First-principles data

With r2SCAN meta-GGA, we obtain for YAu2AgGa2 (P-3m1) a cell volume V of 114.2 Å³ and a number of atoms in the cell of 6.

Calculations on monoclinic AlGaIn2N3Sb (Pm) with SOGGA11 yield a cell volume V (Z = 1) of 135.7 Å³.

With revTPSS, we obtain for Ta2Co6B (Fm-3m) a cell volume V of 393.1 Å³ and a number of atoms in the cell of 36.

Calculations on cubic MoPtTa2 (Fm-3m) with HSE06 hybrid DFT yield a cell volume V of 264.4 Å³ and a number of atoms in the cell of 16.

With DFT (PBEsol), we obtain for orthorhombic CoGe2RuTi2 (Pmc21) a cell volume V (Z = 2) of 169.5 Å³ and a volume per atom of 14.12 Å³.

With r2SCAN meta-GGA, we obtain for tetragonal Al2LaO6Y (P4/mmm) a cell volume V (10 atoms) of 104.1 Å³ and a volume per atom of 10.41 Å³.

With r2SCAN meta-GGA, we obtain for orthorhombic B4CrNb2Zn (Pmmm) a cell volume V of 83.20 Å³, a number of formula units Z of 1 and a volume per atom of 10.40 Å³.

Calculations on orthorhombic Hf2O12Pb4SnTi (Imm2) with DFT (PBE) yield a cell volume V (40 atoms) of 567.0 Å³.

Calculations on HfSnO4 (Cmmm) with r2SCAN meta-GGA yield a cell volume V (Z = 2) of 148.2 Å³.

Calculations on rhombohedral Cu2In2Mg3 (R-3m) with MACE-MPA-0 (machine-learned potential) yield a cell volume V (hexagonal axes, Z = 3) of 412.3 Å³.

Calculations on rhombohedral IrNaTe2 (R3m) with PET-MAD-S 1.6 (machine-learned potential) yield a cell volume V (hexagonal axes, 12 atoms) of 307.5 Å³ and a volume per atom of 25.62 Å³.

Calculations on tetragonal Al4Ir4NiPt2Rh (I4mm) with vdW-DF3-opt1 yield a cell volume V (24 atoms) of 328.4 Å³.

With r2SCAN+rVV10, we obtain for trigonal AsKTe2Y2 (P-3m1) a cell volume V of 185.5 Å³, a number of atoms in the cell of 6 and a volume per atom of 30.91 Å³.

With DFT (PBEsol), we obtain for K5LiSbAs (R3m) a cell volume V (hexagonal axes) of 826.4 Å³, a number of formula units Z of 3 and a volume per atom of 34.43 Å³.

Calculations on monoclinic Nb2O13S4 (Pc) with r2SCAN meta-GGA yield a cell volume V of 538.1 Å³ and a number of atoms in the cell of 38.

Calculations on monoclinic Na (C2/m) with r2SCAN meta-GGA yield a cell volume V (6 atoms) of 226.4 Å³.

Calculations on orthorhombic BaCuS3Sc (Cmcm) with r2SCAN+rVV10 yield a cell volume V (24 atoms) of 505.4 Å³.

With DFT (PBEsol), we obtain for MgLaCu2 (R-3m) a cell volume V (hexagonal axes, Z = 3) of 241.8 Å³.

Calculations on Mg2HgZnTe2Se2 (Pmm2) with mBEEF yield a cell volume V of 234.9 Å³ and a number of atoms in the cell of 8.

Calculations on monoclinic B2O10Pb4S (P21/c) with HSEsol yield a cell volume V (68 atoms) of 980.6 Å³.

With DFT (PBEsol), we obtain for tetragonal AgAlAuGaSe4 (I-4) a cell volume V (Z = 2) of 385.0 Å³ and a volume per atom of 24.06 Å³.

Calculations on tetragonal Fe2Mn3Ni (I4/mmm) with r2SCAN meta-GGA yield a cell volume V of 285.4 Å³ and a number of atoms in the cell of 24.

Calculations on rhombohedral Fe3Ir3Pd (R3) with DFT (PBEsol) yield a cell volume V (hexagonal axes, 21 atoms) of 275.1 Å³.

With r2SCAN+rVV10, we obtain for monoclinic I2O6Zn (P21) a cell volume V of 256.0 Å³, a number of formula units Z of 2 and a volume per atom of 14.22 Å³.

Calculations on MgHfRhPt (F-43m) with r2SCAN meta-GGA yield a cell volume V of 262.7 Å³ and a number of atoms in the cell of 16.

Calculations on monoclinic Al2Sb7Sc5 (C2/m) with r2SCAN meta-GGA yield a cell volume V of 707.2 Å³, a number of atoms in the cell of 28 and a volume per atom of 25.26 Å³.

Calculations on cubic BaBiFeO6Sr (F-43m) with DFT (PBEsol) (remark: not the ground state) yield a cell volume V of 547.1 Å³ and a number of atoms in the cell of 40.

Calculations on monoclinic Co3In2O8 (C2/m) with r2SCAN+U yield a cell volume V (Z = 2) of 270.9 Å³.

Calculations on CuGeAsSe (R3m) with r2SCAN meta-GGA yield a cell volume V (hexagonal axes) of 260.9 Å³, a number of formula units Z of 3 and a volume per atom of 21.74 Å³.

With r2SCAN+rVV10, we obtain for Sr6Sb2N (P21/c) a cell volume V (18 atoms) of 581.8 Å³.

With PET-MAD-S 1.6+D3(BJ) (machine-learned potential), we obtain for rhombohedral ordered CdS0.6Se0.4 (R3m) a cell volume V (hexagonal axes) of 787.6 Å³ and a number of atoms in the cell of 30.

With DFT (PBEsol), we obtain for monoclinic Co3PtSi8 (C2/m) a cell volume V (24 atoms) of 317.7 Å³.